- beta-CeS₂: DFT (r2SCAN) Ce 5d orbital occupancy per atom 1.8, Ce 4f orbital occupancy per atom 1.2, band center ε_4f − EF of occupied Ce states -0.44 eV, S 3p orbital occupancy per atom 4.5, band center ε_3p − EF of occupied S states -3.53 eV
- C10H10Cl6N2O2U in P-1: r2SCAN+rVV10 N 2p orbital occupancy per atom 3.5, N 2p-band center vs. VBM (occupied states) -6.65 eV, H 1s orbital occupancy per atom 0.6, H 1s-band center vs. VBM (occupied states) -5.99 eV, U 6d orbital occupancy per atom 1.8, U 6d-band center vs. VBM (occupied states) -2.46 eV
- ZrYO₃ in C2, No. 5: DFT (r2SCAN) Y 4d orbital occupancy per atom 1.3, Y 4d-band center vs. VBM (occupied states) -5.43 eV, Zr 4d orbital occupancy per atom 2.0, Zr 4d-band center vs. VBM (occupied states) -4.99 eV, O 2p orbital occupancy per atom 4.9, O 2p-band center vs. VBM (occupied states) -5.47 eV
- V₂NbCsO₈ in P2₁/m, No. 11: DFT (r2SCAN) Cs 5p orbital occupancy per atom 6.0, Cs 5p-band center vs. VBM (occupied states) -5.64 eV, Nb 4d orbital occupancy per atom 2.4, Nb 4d-band center vs. VBM (occupied states) -3.59 eV, V 3d orbital occupancy per atom 2.9, V 3d-band center vs. VBM (occupied states) -2.88 eV
- PtAsBr in P4₂/mmc, No. 131: r2SCAN+rVV10 Pt 5d orbital occupancy per atom 8.7, band center ε_5d − EF of occupied Pt states -3.67 eV, As 4s orbital occupancy per atom 1.7, band center ε_4s − EF of occupied As states -11.14 eV, As 4p orbital occupancy per atom 3.2, band center ε_4p − EF of occupied As states -3.90 eV
- Y₆C₂NTe₃ in C2/m, No. 12: DFT (r2SCAN) Te 5s orbital occupancy per atom 1.6, band center ε_5s − EF of occupied Te states -11.94 eV, Te 5p orbital occupancy per atom 4.5, band center ε_5p − EF of occupied Te states -3.52 eV
- In₇Cu₄Y₃ in C2/m, No. 12: DFT (r2SCAN) In 5p orbital occupancy per atom 2.4, band center ε_5p − EF of occupied In states -2.96 eV
- BiRb₂Te₂ in Cmc2₁, No. 36: r2SCAN+rVV10 Rb 4p orbital occupancy per atom 6.0, Rb 4p-band center vs. VBM (occupied states) -11.35 eV, Bi 6s orbital occupancy per atom 1.9, Bi 6s-band center vs. VBM (occupied states) -10.34 eV, Bi 6p orbital occupancy per atom 2.9, Te 5s orbital occupancy per atom 1.8
- IrNiSi₂ in Pmc2₁, No. 26: DFT (r2SCAN) Ni 3d orbital occupancy per atom 8.9, band center ε_3d − EF of occupied Ni states -2.74 eV, Ir 5d orbital occupancy per atom 8.1, band center ε_5d − EF of occupied Ir states -3.76 eV, Si 3p orbital occupancy per atom 2.8, band center ε_3p − EF of occupied Si states -4.69 eV
- FeTiAs in Pnma, No. 62: DFT (r2SCAN) Ti 3d orbital occupancy per atom 3.1, band center ε_3d − EF of occupied Ti states -2.26 eV, Fe 3d orbital occupancy per atom 6.8, band center ε_3d − EF of occupied Fe states -2.93 eV, As 4s orbital occupancy per atom 1.5, band center ε_4s − EF of occupied As states -12.82 eV
- Sc₃PdNa₃O₈ in R3̄m, No. 166: DFT (r2SCAN) Pd 4d orbital occupancy per atom 7.9, Pd 4d-band center vs. VBM (occupied states) -3.40 eV, Sc 3d orbital occupancy per atom 1.2, Sc 3d-band center vs. VBM (occupied states) -2.56 eV, O 2p orbital occupancy per atom 5.0, O 2p-band center vs. VBM (occupied states) -2.09 eV
- Ag3ZnAl4 in Immm: DFT (r2SCAN) Ag 4d orbital occupancy per atom 9.7, band center ε_4d − EF of occupied Ag states -6.04 eV, Zn 3d orbital occupancy per atom 10, band center ε_3d − EF of occupied Zn states -7.89 eV, Al 3p orbital occupancy per atom 2.4, band center ε_3p − EF of occupied Al states -3.89 eV
- Ga₂YSb in P4/mmm, No. 123: DFT (r2SCAN) Y 4d orbital occupancy per atom 2.3, band center ε_4d − EF of occupied Y states -2.99 eV, Ga 4s orbital occupancy per atom 1.3, band center ε_4s − EF of occupied Ga states -5.56 eV, Ga 4p orbital occupancy per atom 1.9, band center ε_4p − EF of occupied Ga states -3.44 eV
- Cu(NO3)2 in Pmn21: DFT (r2SCAN) Cu 3d orbital occupancy per atom 9.3, Cu 3d-band center vs. VBM (occupied states) -2.08 eV, N 2p orbital occupancy per atom 1.8, N 2p-band center vs. VBM (occupied states) -8.49 eV, O 2p orbital occupancy per atom 4.5, O 2p-band center vs. VBM (occupied states) -4.07 eV
- ZrGa2 in Imma: DFT (r2SCAN) Zr 4d orbital occupancy per atom 3.2, band center ε_4d − EF of occupied Zr states -2.21 eV, Ga 4s orbital occupancy per atom 1.0, band center ε_4s − EF of occupied Ga states -7.60 eV, Ga 4p orbital occupancy per atom 2.2, band center ε_4p − EF of occupied Ga states -3.89 eV
- RuLa₅Te₂ in Pbam, No. 55: r2SCAN+rVV10 Te 5s orbital occupancy per atom 1.6, band center ε_5s − EF of occupied Te states -12.30 eV, Te 5p orbital occupancy per atom 4.3, band center ε_5p − EF of occupied Te states -4.14 eV
- BaSrCr2O8 in R-3: DFT (r2SCAN) Ba 5p orbital occupancy per atom 5.9, Ba 5p-band center vs. VBM (occupied states) -9.91 eV, Cr 3d orbital occupancy per atom 3.9, Cr 3d-band center vs. VBM (occupied states) -3.31 eV, O 2p orbital occupancy per atom 4.8, O 2p-band center vs. VBM (occupied states) -1.71 eV
- PdSe₂ in C2/m, No. 12: DFT (r2SCAN) Pd 4d orbital occupancy per atom 8.9, band center ε_4d − EF of occupied Pd states -3.53 eV, Se 4p orbital occupancy per atom 4.2, band center ε_4p − EF of occupied Se states -4.06 eV
- In₂Ag₅Mg in I4/mmm, No. 139: DFT (r2SCAN) Ag 4d orbital occupancy per atom 9.8, band center ε_4d − EF of occupied Ag states -5.26 eV, In 5s orbital occupancy per atom 1.4, band center ε_5s − EF of occupied In states -5.97 eV, In 5p orbital occupancy per atom 2.7, band center ε_5p − EF of occupied In states -3.28 eV
- Cu₃O₂H₂F₄ in P2₁/c, No. 14: r2SCAN+U F 2p orbital occupancy per atom 5.7, F 2p-band center vs. VBM (occupied states) -3.14 eV
- Li2Pd3Ge in P-3m1: DFT (r2SCAN) Pd 4d orbital occupancy per atom 9.4, band center ε_4d − EF of occupied Pd states -3.32 eV, Ge 4s orbital occupancy per atom 1.4, band center ε_4s − EF of occupied Ge states -9.57 eV, Ge 4p orbital occupancy per atom 3.0, band center ε_4p − EF of occupied Ge states -4.08 eV
- IrRuBa₂Si₂ in P4̄m2, No. 115: r2SCAN+rVV10 Si 3p orbital occupancy per atom 3.1, band center ε_3p − EF of occupied Si states -3.10 eV
- Sn₂Mn₃Se₂ in R3̄m, No. 166: DFT (r2SCAN) Mn 3d orbital occupancy per atom 5.6, band center ε_3d − EF of occupied Mn states -3.24 eV, Sn 5s orbital occupancy per atom 1.7, band center ε_5s − EF of occupied Sn states -7.33 eV, Sn 5p orbital occupancy per atom 2.8, band center ε_5p − EF of occupied Sn states -2.95 eV
- CuAsSe in Pbcn, No. 60: DFT (r2SCAN) Cu 3d orbital occupancy per atom 9.7, Cu 3d-band center vs. VBM (occupied states) -2.83 eV, As 4s orbital occupancy per atom 1.7, As 4s-band center vs. VBM (occupied states) -11.95 eV, As 4p orbital occupancy per atom 3.2, Se 4p orbital occupancy per atom 4.6